r2SCAN+U run on NaMo2O13P3 (#14) finished: average QTAIM charge of Na = 0.91 e, average QTAIM charge of Mo = 2.72 e, average QTAIM charge of P = 3.90 e, average QTAIM charge of O = -1.39 e
SCAN0 run on CaAuO2 (C2/m) finished: theoretical direct gap E_g,dir = 3.325 eV
r²SCAN run on Ca2GeAs2 (#36) finished: ΔE(VB1–VB2) = 0.57 eV
r²SCAN run on AlZn2BaGe (#107) finished: elastic tensor component C11 = 97.9 GPa, elastic tensor component C12 = 26.2 GPa, elastic tensor component C13 = 41.3 GPa, elastic tensor component C33 = 92.3 GPa, elastic tensor component C44 = 51.1 GPa, elastic tensor component C66 = 36.6 GPa
r²SCAN run on RuAl5 (I4/mcm) finished: worst-axis resistivity scaling figure of merit ρ_0 × λ = 18.9 ×10⁻¹⁶ Ω m²
r²SCAN run on AlCuGeS4 (#82) finished: maximum longitudinal piezoelectric modulus e = 0.14 C/m2, highest longitudinal piezoelectric charge constant d = 1.5 pC/N, maximum shear piezoelectric charge constant = 3.1 pC/N, hydrostatic piezoelectric strain coefficient (magnitude) = 0.0 pC/N, longitudinal piezoelectric g constant maximised over direction = 19.0 mV m/N, (k_t²)_max = 0.2 %
r²SCAN run on SnGa2Ni9 (#123) finished: worst-axis resistivity scaling figure of merit ρ_0 × λ = 18.5 ×10⁻¹⁶ Ω m², degree of transport spin polarisation = 15 %
r2SCAN+rVV10 run on GaP (110) on a Ga2AsP (100) [zincblende (110)] substrate, lattice match 3 (remark: this method missed its lab check) finished: ΔE_v (GaP relative to Ga2AsP) = -0.30 eV, ΔE_c (GaP relative to Ga2AsP) = 0.08 eV
HSE06 run on HgBeTe2 (I-42d) finished: theoretical energy gap = 1.91 eV
SCAN+rVV10 run on Cd3Hg2Se2Te3 (Cm), (010) surface, 4.5 Å film finished: theoretical direct gap E_g,dir = 1.717 eV
r²SCAN run on Rh6NiMo2 (#12) finished: nearest-neighbour bond length d(Mo–Rh) = 2.61 angstrom, nearest-neighbour bond length d(Ni–Rh) = 2.61 angstrom, Rh–Rh nearest-neighbor distance = 2.66 angstrom
r²SCAN run on CrAg7 (Fm-3m) finished: unscreened Drude ħω_p = 6.45 eV, plasmonic quality factor −ε_1/ε_2 at 633 nm = 1.7, solar energy absorption of an opaque layer = 19 %, visible transmittance T_vis at a film thickness of 10 nm = 38 %, average interband contribution to Im(ε) in the 800–2500 nm range = 39